Computed values

monoclinic Cu3(TeO3)2Br2 (C2/m, no. 12) / DFT (r2SCAN) / TN: 77 K / T_MFA: 228 K / paramagnetic Curie temperature θp: -195 K / maximum magnon velocity: 28 km s⁻¹ / slowest magnon speed: 5.1 km s⁻¹
SrV2O4 (Pmmn) / DFT (r2SCAN) / TN: 151 K / T_MFA: 309 K / magnon bandwidth: 142 meV / slowest magnon speed: 4.8 km s⁻¹
monoclinic SrCo4O8 (C2/m, no. 12) / r2SCAN+U / TN: 50 K / T_MFA: 104 K / paramagnetic Curie temperature θp: -57 K / magnon bandwidth: 63 meV / maximum magnon velocity: 21 km s⁻¹ / slowest magnon speed: 1.9 km s⁻¹
orthorhombic Cu2OF2 (Ibam, no. 72) / r2SCAN+U / TN: 73 K / T_MFA: 148 K / paramagnetic Curie temperature θp: -72 K / magnon bandwidth: 96 meV / maximum magnon velocity: 22 km s⁻¹ / slowest magnon speed: 5.5 km s⁻¹
monoclinic Y2MnCrO6 (P2_1/c, no. 14) / r2SCAN+U / TN: 90 K / T_MFA: 223 K / paramagnetic Curie temperature θp: 122 K / magnon bandwidth: 62 meV
tetragonal CrZrSnO6 (P4_2nm, no. 102) / r2SCAN+U / TN: 9.2 K / T_MFA: 12 K / paramagnetic Curie temperature θp: 4.2 K / magnon bandwidth: 4.2 meV / maximum magnon velocity: 0.85 km s⁻¹
monoclinic CuCrHfS4 (P2/m, no. 10) / DFT (r2SCAN) / TN: 67 K / T_MFA: 110 K / paramagnetic Curie temperature θp: 26 K / magnon bandwidth: 34 meV / maximum magnon velocity: 5.9 km s⁻¹ / slowest magnon speed: 2.9 km s⁻¹
monoclinic NiPdO3 (C2/c, no. 15) / r2SCAN+U / TN: 27 K / T_MFA: 72 K / paramagnetic Curie temperature θp: -86 K / magnon bandwidth: 21 meV / maximum magnon velocity: 7.1 km s⁻¹ / slowest magnon speed: 2.5 km s⁻¹
tetragonal MgTi2MnIr2Ga2 (P-4m2, no. 115) / DFT (r2SCAN) / TN: 369 K / T_MFA: 533 K / paramagnetic Curie temperature θp: -458 K / magnon bandwidth: 67 meV / maximum magnon velocity: 29 km s⁻¹
Cs2TaI4Br2 (C2/m) / r2SCAN+rVV10 / TN: 15 K / T_MFA: 27 K / paramagnetic Curie temperature θp: -26 K / magnon bandwidth: 14 meV
K3Mn2F7 (I4/mmm) / r2SCAN+U / TN: 56 K / T_MFA: 106 K / paramagnetic Curie temperature θp: -113 K / magnon bandwidth: 11 meV / maximum magnon velocity: 4.5 km s⁻¹ [expt.: Néel temperature 58 K]
MgMnV2O6 (Cm) / r2SCAN+U / TN: 59 K / T_MFA: 198 K / paramagnetic Curie temperature θp: -22 K